DFT results

Compound & Symmetry & Theory & Cu 3d contribution to N(EF) in states per eV per Cu atom & In 5s contribution to N(EF) in states per eV per In atom & In 5p contribution to N(EF) in states per eV per In atom & Ga 4s contribution to N(EF) in states per eV per Ga atom & Ga 4p contribution to N(EF) in states per eV per Ga atom \\
\hline
CuInGa & Pmmm & r2SCAN & 0.080 & 0.056 & 0.29 & 0.080 & 0.24 \\